Computed values

| formula | symmetry | functional | remark | result |
|---|---|---|---|---|
| KNiInCl6 | P312 | r2SCAN+U+rVV10 shifted to the HSE06 gap | - | refractive index at long wavelengths 1.73; electronic permittivity 2.98; refractive index at 589 nm 1.75; birefringence at long wavelengths 0.026; birefringence at 589 nm 0.030; Abbe number 38 |
| Y2Mg3Ni2 | Cmmm | DFT (r2SCAN) | metallic, and in good metals electrons carry most of the heat | bulk over shear modulus 2.01; longitudinal sound speed 4.77 km/s; transverse sound speed 2.61 km/s; mean sound speed 2.91 km/s; Debye temperature 312 K; minimum lattice thermal conductivity 0.72 W/(m K) |
| MgAu(100) on top of NiSi(001), lattice match 3 | - | r2SCAN+rVV10 | - | work of separation 2.66 J/m²; shortest distance across 2.33 Å; contact potential 0.240 eV |
| Ag2Zn3 | C2/m | DFT (r2SCAN) | - | elastic constant (C11) 141 GPa; elastic constant (C12) 96.5 GPa; elastic constant (C13) 76.8 GPa; elastic constant (C22) 115 GPa; elastic constant (C23) 102 GPa; elastic constant (C33) 131 GPa |
| Ni(NH3)2Br2 | C2/m | r2SCAN+U+rVV10 | - | field gradient Vzz (Ni) -13.7 ×10²¹ V/m²; field gradient's asymmetry (Ni) 0.01; quadrupole coupling size (Ni) 53.8 MHz; highest NQR line (Ni) 26.9 MHz; field gradient Vzz (N) -5.03 ×10²¹ V/m²; field gradient's asymmetry (N) 0.06 |
| CrTa2O6 | P21/c | r2SCAN+U | - | calculated least direct gap 0.65 eV; calculated band gap with spin-orbit coupling 0.38 eV |
| Y7CoSe5 | Cmc21 | DFT (r2SCAN) | - | states at the Fermi level 0.40 per eV per atom |
| Ca2Ru2Rh3B4 | Fmmm | DFT (r2SCAN) | - | states at the Fermi level 0.48 per eV per atom |